Calculated properties

cubic spinel cobalt ferrite
functional: rigid-ion Morse (force field)
unit cell volume: 577.2 Å³
number of atoms in the cell: 56
volume per atom: 10.31 Å³

ZrAu3NaTe4 [P-42m]
functional: vdW-DF3-opt2
unit cell volume (9 atoms): 272.9 Å³

ZrBe4N4 [C2/c]
functional: r²SCAN
unit cell volume (Z = 4): 312.8 Å³

CsNaHgBi [R3m]
functional: BEEF-vdW
unit cell volume (hexagonal axes): 540.0 Å³
number of atoms in the cell: 12